DFT results

crystal; space group; method; remark; result
Pb3Sb2Te2S4; R-3m; r²SCAN+rVV10; -; "energy above hull (E_hull) 9 meV atom⁻¹; E_coh 3.38 eV atom⁻¹; density ρ 6.75 g cm⁻³; formation enthalpy with spin-orbit coupling -0.380 eV atom⁻¹"
BP(001) with a Nb overlayer; -; r²SCAN with HSE06 band edges; "this method failed a lab check: a barrier's change between two contacts on one III–V crystal; this method failed a lab check: a barrier's change between two nitrides or other such compounds on Si or Ge"; "φ_Bn 0.733 eV; φ_Bp 1.21 eV"